First-principles data

TiBiBO5 (space group C2/c) / r2SCAN / mass density 6.68 g/cm³
K2SrZn2SeS3 (space group Cm) / HSE06 / mass density 3.278 g/cm³ / avg. NN distance rNN 2.627 angstrom / lattice constant a 15.98 angstrom / unit-cell edge length b 4.079 angstrom / length of lattice vector c 7.947 angstrom / β angle of the conventional unit cell 112.7 deg
Nd2CoMnO6 (space group C2/m) / r2SCAN+U / mass density 7.20 g/cm³ / E_compound − E_competing phases 15 meV per atom
TaFe2Rh (space group P4/mmm) / r2SCAN / mass density 11.99 g/cm³ / E_compound − E_competing phases 24 meV per atom / atomisation energy per atom 5.93 eV atom⁻¹ / density of states at the Fermi level 0.44 per eV per atom
Ti4C3 (space group C2/m) / r2SCAN / mass density 4.68 g/cm³ / E_compound − E_competing phases 116 meV per atom / atomisation energy per atom 6.76 eV atom⁻¹ / density of states at the Fermi level 0.37 per eV per atom
Pb4Au3CuEu2 (space group C222) / PBEsol / mass density 11.61 g/cm³ / avg. NN distance rNN 2.879 angstrom / lattice constant a 6.687 angstrom / unit-cell edge length b 11.42 angstrom / length of lattice vector c 6.692 angstrom / avg. NN distance at the Pb site (5 neighbors) 2.783 angstrom
Ti2Hg3Rb2S8 (space group P-1) / r2SCAN / mass density 4.461 g/cm³ / avg. NN distance rNN 2.456 angstrom / lattice constant a 6.555 angstrom / unit-cell edge length b 7.966 angstrom / length of lattice vector c 9.083 angstrom / avg. NN distance at the Ti site (4 neighbors) 2.277 angstrom
TaPd2Se4 (space group C2/m) / r2SCAN+rVV10 / mass density 7.97 g/cm³ / E_compound − E_competing phases 65 meV per atom / atomisation energy per atom 4.60 eV atom⁻¹ / density of states at the Fermi level 0.07 per eV per atom
amorphous 94SiO2–6SrO (mol%) / a learned potential / ρ 2.344 g/cm³ / atomic number density ρ0 66.211 atoms/nm³ / average cation coordination 4.151
Cr2Nb2C3 (space group C2/m) / r2SCAN / mass density 6.95 g/cm³ / E_compound − E_competing phases -7 meV per atom / atomisation energy per atom 6.47 eV atom⁻¹ / density of states at the Fermi level 0.30 per eV per atom
Mg3La2 (space group P4/mmm) / r2SCAN / mass density 3.89 g/cm³
FeKF4 (space group Cmcm) / r2SCAN+U / mass density 3.10 g/cm³ / E_compound − E_competing phases -13 meV per atom
CrNb8Lu7C16 (space group P-1) / PBEsol / mass density 9.64 g/cm³ / E_compound − E_competing phases 56 meV per atom / density of states at the Fermi level 0.24 per eV per atom
amorphous Sb39Se28S19Te14 / r2SCAN+rVV10 (remark: a learned potential made the glass) / ρ 5.068 g/cm³ / Young's modulus (Y) 20.933 GPa / mean bond distance 2.655 angstrom / energy of formation ΔEf -0.153 eV atom⁻¹
Ti2ZrHfN4 (space group R3m) / r2SCAN / mass density 8.186 g/cm³ / avg. NN distance rNN 2.185 angstrom / lattice constant a 3.118 angstrom / length of lattice vector c 30.47 angstrom / avg. NN distance at the Ti site (6 neighbors) 2.163 angstrom
Fe2HgO4 (space group Fd-3m) / r2SCAN+U / mass density 7.31 g/cm³ / E_compound − E_competing phases 64 meV per atom
amorphous Ge29Si10S40.3Se20.7 / a learned potential / ρ 3.200 g/cm³ / atomic number density ρ0 36.251 atoms/nm³ / mean number of nearest neighbours per atom 2.747
ZnB2Se4 (space group I-42m) / r2SCAN+rVV10 / mass density 5.19 g/cm³ / E_compound − E_competing phases 133 meV per atom / atomisation energy per atom 3.83 eV atom⁻¹
CuBO3 (space group Pnma) / r2SCAN+U / mass density 3.21 g/cm³ / E_compound − E_competing phases 204 meV per atom
MoSbO5 (space group P1) / r2SCAN+rVV10 / mass density 5.70 g/cm³ / E_compound − E_competing phases 40 meV per atom / atomisation energy per atom 5.12 eV atom⁻¹
Ni4Co3B3 (space group P63mc) / r2SCAN / mass density 8.20 g/cm³ / E_compound − E_competing phases 40 meV per atom / atomisation energy per atom 5.33 eV atom⁻¹ / density of states at the Fermi level 0.47 per eV per atom
Nb4Ti (space group R-3m) / PBEsol / mass density 8.051 g/cm³ / avg. NN distance rNN 2.750 angstrom / lattice constant a 4.648 angstrom / length of lattice vector c 13.88 angstrom / avg. NN distance at the Nb site (8 neighbors) 2.819 angstrom
Hf2Se (space group P63/mmc) / r2SCAN+rVV10 / mass density 11.68 g/cm³ / E_compound − E_competing phases -40 meV per atom / atomisation energy per atom 6.31 eV atom⁻¹ / density of states at the Fermi level 0.35 per eV per atom
MoSeF7 (space group P3m1) / r2SCAN+U+rVV10 / mass density 3.65 g/cm³ / E_compound − E_competing phases 69 meV per atom
Pd12Au3Sb (space group Im-3m) / r2SCAN / mass density 13.20 g/cm³ / E_compound − E_competing phases -6 meV per atom / atomisation energy per atom 4.05 eV atom⁻¹ / density of states at the Fermi level 0.87 per eV per atom
YScO3 (space group Pnma) / r2SCAN / mass density 4.93 g/cm³ / E_compound − E_competing phases 15 meV per atom / atomisation energy per atom 7.19 eV atom⁻¹; vs experiment: density 4.931 g/cm³ (perovskite, from unit-cell volume)
RhYGe2 (space group Cmcm) / r2SCAN / mass density 7.31 g/cm³ / E_compound − E_competing phases 56 meV per atom / atomisation energy per atom 5.17 eV atom⁻¹ / density of states at the Fermi level 0.38 per eV per atom
amorphous Ge38Te62 / a learned potential / ρ 5.394 g/cm³ / atomic number density ρ0 30.440 atoms/nm³ / mean number of nearest neighbours per atom 2.893
LaMgCu2 (space group P63/mmc) / r2SCAN / mass density 5.78 g/cm³ / E_compound − E_competing phases 29 meV per atom / atomisation energy per atom 3.51 eV atom⁻¹ / density of states at the Fermi level 0.74 per eV per atom
CrMnZnTe3 (space group Imm2) / r2SCAN+rVV10 / mass density 5.20 g/cm³ / E_compound − E_competing phases 124 meV per atom / atomisation energy per atom 3.11 eV atom⁻¹ / density of states at the Fermi level 0.23 per eV per atom
Cu5K2Te5 (space group Cmcm) / r2SCAN / mass density 5.53 g/cm³ / E_compound − E_competing phases -3 meV per atom / atomisation energy per atom 3.15 eV atom⁻¹ / density of states at the Fermi level 0.19 per eV per atom
ScGe3N5 (space group Pnma) / r2SCAN / mass density 4.93 g/cm³ / E_compound − E_competing phases 72 meV per atom / atomisation energy per atom 4.94 eV atom⁻¹